DFT results

Calculations on MgO (+4.5% shear deformation between [001] and [110]) with SevenNet-l3i5 (machine-learned potential) yield a strain energy of 7.090 meV per atom and a shear stress τ of 5.285 GPa.
With VASP (HSE06 on PBE+U geometries), we obtain for an impurity atom of magnesium in the Al$_5$Ga$_{31}$N$_{36}$ lattice a transition level referenced to the VBM of 0.4023 eV, a log₁₀ of the hole capture constant c$_p$ of -4.58 cm³/s, an energy of the luminescence band of 2.83 eV and a radiative C$_n$ of 0.729 10⁻¹³ cm³/s.
Calculations on TiZrBa$_2$O$_6$ in P4/mmm, No. 123 ((110) plane strained biaxially by -2.4%) with rigid-ion Morse (force field) yield a strain energy of 16.18 meV per atom and a mean in-plane stress σ$_∥$ (positive = tensile) of -8.255 GPa.
With r2SCAN+rVV10, we obtain for BaP$_2$F$_{12}$ in Pa-3, No. 205 a magnetization M of 0.00 μB per atom.
With r2SCAN+rVV10, we obtain for K2HgTe2 in I4/mmm a magnetization M of 0.00 μB per atom.
Calculations on CrKF$_4$ in P-62m, No. 189 with r²SCAN yield a volume per atom of 15.0 Å^3/atom.
Calculations on CrBrCl in Pmn2$_1$, No. 31 with r2SCAN+rVV10 yield a magnetization M of 0.00 μB per atom.
Calculations on KIO$_2$F$_2$ in Pca2$_1$, No. 29 (window: 120 400) with r2SCAN+rVV10 yield a frequency of the most intense Raman mode in the 120–400 cm⁻¹ range of 318 cm^-1, an absolute Raman efficiency of the dominant line in the 120–400 cm⁻¹ window of 78.7 10⁻⁹ per cm and steradian, a Raman efficiency summed over all non-longitudinal modes between 120 and 400 cm⁻¹ of 372.8 10⁻⁹ per cm and steradian, an area of the most intense Raman band in the 120–400 cm⁻¹ range as a percentage of the full-spectrum area of 6 % and a maximum zone-center phonon frequency without the nonanalytic correction of 849 cm^-1.
Calculations on NaSbN$_2$ in R-3m, No. 166 with DFT-LDA yield a calculated bandgap of 1.66 eV.
Calculations on Cu$_3$PSeS$_3$ in Pmn2$_1$, No. 31 (gap: HSE06, wavelength: 589, thickness: 500) with r2SCAN+rVV10 yield a calculated E$_P$ at the smallest direct gap of 0.94 eV.
With GGA-PBE, we obtain for Zr3Ta2Os2Ir3 in Immm a density ρ of 14.98 g/cm³, an E$_{coh}$ of 7.97 eV per atom and a density of states at the Fermi level of 0.47 per eV per atom.
Calculations on PdMo$_4$P$_5$ in P6$_3$/mmc, No. 194 with a learned potential, quasi-harmonic to first order, on a structure that the potential relaxed and DFT didn't yield a thermal expansion coefficient along the c axis at 300 K from a machine-learned potential of 15.0 ×10⁻⁶ K⁻¹.
Calculations on CdRbAs in P4/nmm, No. 129 with r²SCAN yield a magnetization M of 0.00 μB per atom.
Calculations on YAu2Ga2 in I4/mmm with r²SCAN yield a density ρ of 10.56 g/cm³, an E$_{coh}$ of 3.97 eV per atom and a density of states at the Fermi level of 0.41 per eV per atom.
With r²SCAN, we obtain for Ga$_4$Cr$_2$Lu in I4/mmm, No. 139 a density ρ of 8.10 g/cm³, an energy above the lowest-energy combination of other phases of 38 meV per atom, an E$_{coh}$ of 3.54 eV per atom and a density of states at the Fermi level of 0.31 per eV per atom.
Calculations on AuLiO$_2$ in C2/m, No. 12 with r²SCAN yield a volume per atom of 11.3 Å^3/atom.
Calculations on Ir$_2$PrP$_2$ in P4/nmm, No. 129 with r²SCAN yield a density ρ of 11.66 g/cm³ and a density of states at the Fermi level of 0.30 per eV per atom.
With GGA-PBE, we obtain for Mg2Au3Ga in P-3m1 a bulk elastic modulus of 84 GPa.
Calculations on Tc$_2$FeNaO$_6$ in R3, No. 146 with r2SCAN+U yield a site magnetic moment (max.) of 3.89 μB and a μ$_{0M}$ of 0.53 T.
With GGA-PBE, we obtain for VNbCB in R3m a formation energy per atom of -0.49 eV per atom.
Calculations on NbHfSi$_2$ in R-3m, No. 166 with GGA-PBEsol yield a volume per atom of 17.5 Å^3/atom.
Calculations on La$_4$NTe$_4$ in P-43m, No. 215 (element: La) with r2SCAN+rVV10 yield a principal EFG component V$_{zz}$ at La of -18.84 10²¹ V/m², a La quadrupolar asymmetry parameter η$_Q$ of 0.00, a ¹³⁹La quadrupolar coupling constant of 93.83 MHz and a highest nuclear quadrupole resonance frequency of lanthanum-139 of 20.11 MHz.
Calculations on CaI$_2$ in Fd-3m, No. 227 with r2SCAN+rVV10 yield a formation energy per atom of -1.84 eV per atom. When CaI2 (P-3m1) is measured, the formation enthalpy is -128.49 kcal/mol (298 K).
With r2SCAN, for the best-conducting or the mean polarisation, we obtain for BiCaI in I4/mmm, No. 139 (remark: above a zero of ε1 at 2.42 eV that is too damped to count) a lowest plasmon energy (best-conducting or mean polarization) of 15.08 eV.